DFT results

At the r²SCAN+rVV10 with HSE06 band edges level, Pm-3m FeCo(110) on P4/nmm NaMgAs(101) (remark: this method failed a lab check: a barrier's change between two metals on one substrate) shows an electron barrier of 1.16 eV and a hole barrier of 0.60 eV. According to r²SCAN+rVV10 with HSE06 band edges, tetragonal TiAl3(001) on a triclinic CaGe2O5(010) substrate (remark: this method failed a lab check: a barrier's change between two metals on one substrate) has an electron barrier of 0.20 eV and a hole barrier of 4.47 eV. According to r²SCAN+rVV10 with HSE06 band edges, monolayer PtSe2 on NbN(100) (remark: this method failed a lab check: a barrier's change between two contacts, against spectra) has an electron barrier of 0.629 eV and a hole barrier of 1.11 eV. According to r²SCAN with HSE06 band edges, Nb on BeTe(110) (remark: this method failed a lab check: a barrier's change between two contacts on one III–V crystal; this method failed a lab check: a barrier's change between two nitrides or other such compounds on Si or Ge) has an electron barrier of 1.27 eV and a hole barrier of 1.14 eV. According to r²SCAN+rVV10 with HSE06 band edges, hexagonal C(0001) on a tetragonal Ba2PbO4(101) substrate, coincidence cell 2 (remark: this method failed a lab check: a barrier's change between two metals on one substrate) has an electron barrier of 1.50 eV and a hole barrier of 0.907 eV. According to r²SCAN+rVV10 with HSE06 band edges, a Ru(0001)/KCl(001) stack has an electron barrier of 2.75 eV. According to r²SCAN+rVV10 with HSE06 band edges, ZrS2 monolayer supported on Ni(111) (remark: this method failed a lab check: a barrier's change between two contacts, against spectra) has an electron barrier of 0.45 eV and a hole barrier of 1.536 eV. According to r²SCAN+rVV10 with HSE06 band edges, cubic TiN(100) on a monoclinic Ga2O3(100) substrate (remark: this method failed a lab check: a barrier's change between two metals on one substrate) has an electron barrier of -0.0758 eV and a hole barrier of 4.24 eV. Experimentally, TiN on Ga2O3 (β) has a Schottky barrier for electrons of 0.98 eV (3e+17 carriers per cm³, n-type, TiN by ALD at 350 C, ideality factor 1.09, I-V). According to r²SCAN with HSE06 band edges, Y3Si5/Si(110), with segregated Te (remark: this method failed its lab check) has an electron barrier of 0.23 eV and a hole barrier of 0.89 eV. At the r²SCAN+rVV10 with HSE06 band edges level, hexagonal Hf5Ge3(10-10) on a tetragonal InGaSb2(100) [zincblende (110)] substrate (remark: this method failed a lab check: a barrier's change between two metals on one substrate) shows an electron barrier of -0.0343 eV and a hole barrier of 0.147 eV. According to r²SCAN+rVV10 with HSE06 band edges, a Cu(111)/CaZrO3(001) stack has an electron barrier of 1.87 eV. At the HSE06 level, oxygen at an interfacial interstitial position in the NiSi(101)/Si(111) contact (1.95×10¹⁴ per cm²) (remark: another sort of site lies lower; an idealized interface; the same calculation in r2SCAN failed its lab check) shows an electron barrier of 0.52 eV and a hole barrier of 0.64 eV. At the HSE06 level, substitutional B on the Ge site at the NiGe(212)/Ge(001) interface (1.55×10¹⁴ per cm²) (remark: this method puts another site lower; an idealized interface; the same calculation in r2SCAN failed its lab check) shows an electron barrier of 0.68 eV and a hole barrier of 0.06 eV. At the r²SCAN+rVV10 with HSE06 band edges level, a TiAl(101)/NaCl(001) stack shows an electron barrier of 2.43 eV. At the r²SCAN with HSE06 band edges level, RhGa/AlGaN2(0001) (remark: this method failed its lab check) shows an electron barrier of 1.40 eV and a hole barrier of 2.78 eV. At the r²SCAN+rVV10 with HSE06 band edges level, tetragonal V8N(110) on an orthorhombic Ba2PdF6(100) substrate, coincidence cell 2 (remark: this method failed a lab check: a barrier's change between two metals on one substrate) shows an electron barrier of 1.28 eV and a hole barrier of 2.74 eV.